DFT results

We ran DFT-r2SCAN on the Tl2GaAlTe4 (110) surface (space group No. 121) and found that its surface energy is 0.15 J m⁻².
When Na2CaPbO4 (space group No. 10) is calculated with DFT-r2SCAN, the valence-band separation E_v1 − E_v2 is 0.00 eV.
When HfNbGe (space group No. 139) is calculated with DFT-r2SCAN, the volume per atom is 18.2 Å³/atom.
We ran DFT-r2SCAN on Sr2CuNiCoFeN4 (space group No. 11) and found that its density ρ is 5.08 g/cm3, its ΔE vs. competing phases is 131 meV atom⁻¹ and its cohesive energy (E_coh) is 4.38 eV atom⁻¹.